YAl$_7$N$_8$ in Cm was studied in r2SCAN, where its temperature derivative of the conduction band minimum energy at 300 K without thermal expansion equals -0.25 meV/K, its ZPR_c at fixed lattice constants equals -156 meV and its phonon-induced CBM shift at T = 300 K in a fixed cell equals -193 meV.
Within r2SCAN, BaCu$_2$Te$_2$ in Pnma is found to have a slope of the VB edge energy vs. temperature at T = 300 K in a fixed cell of -0.10 meV/K, a zero-point shift ΔE$_{VBM}$ without lattice expansion of 6 meV and a VBM renormalization at 300 K without thermal expansion of -22 meV.